First-principles data

Within r²SCAN, Ti$_{3}$ZnN (space group Pm-3m) is found to have a field gradient Vzz (Ti) of -8.77 ×10²¹ V/m², a field gradient's asymmetry (Ti) of 0.00, a quadrupole coupling size (Ti) of 52.4 MHz, a highest NQR line (Ti) of 11.2 MHz, a field gradient Vzz (Zn) of 0.00 ×10²¹ V/m² and a field gradient Vzz (N) of 0.00 ×10²¹ V/m².
Within r²SCAN, CaGaAs (space group Pnma) is found to have a field gradient Vzz (Ca) of 1.75 ×10²¹ V/m², a field gradient's asymmetry (Ca) of 0.20, a quadrupole coupling size (Ca) of 1.73 MHz, a highest NQR line (Ca) of 0.369 MHz, a field gradient Vzz (Ga) of 7.45 ×10²¹ V/m² and a field gradient's asymmetry (Ga) of 0.79.
GaIrSe$_{3}$ (space group P2$_{1}$/m) was studied in r2SCAN+rVV10, where its field gradient Vzz (Ga) equals 10.3 ×10²¹ V/m², its field gradient's asymmetry (Ga) equals 0.68, its quadrupole coupling size (Ga) equals 42.8 MHz and its highest NQR line (Ga) equals 23.0 MHz.
Ag2SiO3 (space group P212121) was studied in r²SCAN, where its field gradient Vzz (Si) equals -2.54 ×10²¹ V/m² and its field gradient's asymmetry (Si) equals 0.91.
Within r²SCAN, Y2Ru2Zn2C (space group C2/m) is found to have a field gradient Vzz (Zn) of -3.59 ×10²¹ V/m², a field gradient's asymmetry (Zn) of 0.28, a quadrupole coupling size (Zn) of 10.6 MHz, a highest NQR line (Zn) of 3.13 MHz, a field gradient Vzz (C) of -2.93 ×10²¹ V/m² and a field gradient's asymmetry (C) of 0.37.
BaSrLaBiO$_{6}$ (space group P-1) was studied in r²SCAN, where its field gradient Vzz (Ba) equals -6.70 ×10²¹ V/m², its field gradient's asymmetry (Ba) equals 0.56, its quadrupole coupling size (Ba) equals 38.2 MHz, its highest NQR line (Ba) equals 20.1 MHz, its field gradient Vzz (Sr) equals -6.36 ×10²¹ V/m² and its field gradient's asymmetry (Sr) equals 0.10.
Within r²SCAN, EuMgAg5 (space group I-4m2) is found to have a field gradient Vzz (Eu) of -1.88 ×10²¹ V/m², a field gradient's asymmetry (Eu) of 0.00, a quadrupole coupling size (Eu) of 41.1 MHz, a highest NQR line (Eu) of 12.3 MHz, a field gradient Vzz (Mg) of -0.36 ×10²¹ V/m² and a field gradient's asymmetry (Mg) of 0.00.
Within r²SCAN, La$_{4}$FeRu$_{3}$As$_{4}$O$_{4}$ (space group P-42m) is found to have a field gradient Vzz (La) of 3.54 ×10²¹ V/m², a field gradient's asymmetry (La) of 0.00, a quadrupole coupling size (La) of 17.6 MHz, a highest NQR line (La) of 3.77 MHz, a field gradient Vzz (Fe) of -0.51 ×10²¹ V/m² and a field gradient's asymmetry (Fe) of 0.00.
PZT 50/50 (space group P4mm) was studied in r²SCAN, where its field gradient Vzz (Ti) equals 1.99 ×10²¹ V/m², its field gradient's asymmetry (Ti) equals 0.00, its quadrupole coupling size (Ti) equals 11.9 MHz and its highest NQR line (Ti) equals 2.55 MHz.
Within r²SCAN, Li$_{2}$PuZr$_{2}$Se$_{6}$ (space group C2/m) is found to have a field gradient Vzz (Li) of 0.03 ×10²¹ V/m², a field gradient Vzz (Zr) of 1.55 ×10²¹ V/m², a field gradient's asymmetry (Zr) of 0.95, a quadrupole coupling size (Zr) of 6.62 MHz and a highest NQR line (Zr) of 1.77 MHz.
Within r²SCAN, Y$_{2}$Zn$_{2}$Ga (space group Cmmm) is found to have a field gradient Vzz (Ga) of 5.93 ×10²¹ V/m², a field gradient's asymmetry (Ga) of 0.75, a quadrupole coupling size (Ga) of 24.5 MHz and a highest NQR line (Ga) of 13.4 MHz.
ScB$_{2}$C (space group Pbam) was studied in r²SCAN, where its field gradient Vzz (Sc) equals -2.12 ×10²¹ V/m², its field gradient's asymmetry (Sc) equals 0.16, its quadrupole coupling size (Sc) equals 11.3 MHz, its highest NQR line (Sc) equals 2.41 MHz, its field gradient Vzz (C) equals 1.08 ×10²¹ V/m² and its field gradient's asymmetry (C) equals 0.21.
Within r²SCAN, melilite-type Nd$_{2}$Be$_{2}$SiO$_{7}$ is found to have a field gradient Vzz (Be) of -0.47 ×10²¹ V/m², a field gradient's asymmetry (Be) of 0.56, a quadrupole coupling size (Be) of 0.604 MHz, a highest NQR line (Be) of 0.318 MHz, a field gradient Vzz (Si) of 1.00 ×10²¹ V/m² and a field gradient's asymmetry (Si) of 0.00.
Within r²SCAN, V$_{2}$Co$_{3}$Ir$_{3}$ (space group Pmmm) is found to have a field gradient Vzz (V) of 1.04 ×10²¹ V/m², a field gradient's asymmetry (V) of 0.97, a quadrupole coupling size (V) of 1.31 MHz and a highest NQR line (V) of 0.252 MHz.
NaCu$_{3}$TiS$_{4}$ (space group P-43m) was studied in r²SCAN, where its field gradient Vzz (Na) equals 0.00 ×10²¹ V/m², its field gradient Vzz (Cu) equals -1.32 ×10²¹ V/m², its field gradient's asymmetry (Cu) equals 0.00, its quadrupole coupling size (Cu) equals 7.04 MHz, its highest NQR line (Cu) equals 3.52 MHz and its field gradient Vzz (Ti) equals 0.00 ×10²¹ V/m².
YPd$_{4}$Ga$_{2}$Al (space group R-3m) was studied in r²SCAN, where its field gradient Vzz (Y) equals -2.33 ×10²¹ V/m², its field gradient's asymmetry (Y) equals 0.00, its field gradient Vzz (Ga) equals 6.60 ×10²¹ V/m², its field gradient's asymmetry (Ga) equals 0.00, its quadrupole coupling size (Ga) equals 27.3 MHz and its highest NQR line (Ga) equals 13.6 MHz.
Y$_{2}$W$_{2}$Si$_{2}$C (space group C2/m) was studied in r²SCAN, where its field gradient Vzz (C) equals -3.34 ×10²¹ V/m² and its field gradient's asymmetry (C) equals 0.50.
Within r2SCAN+rVV10, RbLaMgCl$_{6}$ (space group P-31c) is found to have a field gradient Vzz (Rb) of -0.61 ×10²¹ V/m², a field gradient's asymmetry (Rb) of 0.00, a quadrupole coupling size (Rb) of 1.96 MHz, a highest NQR line (Rb) of 0.982 MHz, a field gradient Vzz (La) of 5.55 ×10²¹ V/m² and a field gradient's asymmetry (La) of 0.00.
Pt$_{7}$InGe$_{2}$ (space group I4/mmm) was studied in r²SCAN, where its field gradient Vzz (In) equals -0.34 ×10²¹ V/m², its field gradient's asymmetry (In) equals 0.00, its quadrupole coupling size (In) equals 6.39 MHz, its highest NQR line (In) equals 1.07 MHz, its field gradient Vzz (Ge) equals 0.73 ×10²¹ V/m² and its field gradient's asymmetry (Ge) equals 0.00.
Within r²SCAN, BaAu4 (space group C2/m) is found to have a field gradient Vzz (Ba) of -4.39 ×10²¹ V/m², a field gradient's asymmetry (Ba) of 0.59, a quadrupole coupling size (Ba) of 25.0 MHz and a highest NQR line (Ba) of 13.2 MHz.
Within r2SCAN+rVV10, Na$_{3}$La$_{3}$ZrTe$_{8}$ (space group R-3m) is found to have a field gradient Vzz (Na) of 0.045 ×10²¹ V/m², a field gradient's asymmetry (Na) of 0.42, a quadrupole coupling size (Na) of 0.113 MHz, a highest NQR line (Na) of 0.058 MHz, a field gradient Vzz (La) of 2.60 ×10²¹ V/m² and a field gradient's asymmetry (La) of 0.02.
Within r²SCAN, Mg$_{5}$FeRh$_{6}$ (space group Immm) is found to have a field gradient Vzz (Fe) of -0.60 ×10²¹ V/m² and a field gradient's asymmetry (Fe) of 0.80.
Within r²SCAN, CuInAl4S8 (space group R3m) is found to have a field gradient Vzz (Cu) of -0.49 ×10²¹ V/m², a field gradient's asymmetry (Cu) of 0.00, a quadrupole coupling size (Cu) of 2.58 MHz, a highest NQR line (Cu) of 1.29 MHz, a field gradient Vzz (In) of 0.043 ×10²¹ V/m² and a field gradient's asymmetry (In) of 0.00.
NaPd5As2 (space group Immm) was studied in r²SCAN, where its field gradient Vzz (Na) equals 0.29 ×10²¹ V/m², its field gradient's asymmetry (Na) equals 0.23, its quadrupole coupling size (Na) equals 0.720 MHz, its highest NQR line (Na) equals 0.363 MHz, its field gradient Vzz (As) equals 11.5 ×10²¹ V/m² and its field gradient's asymmetry (As) equals 0.58.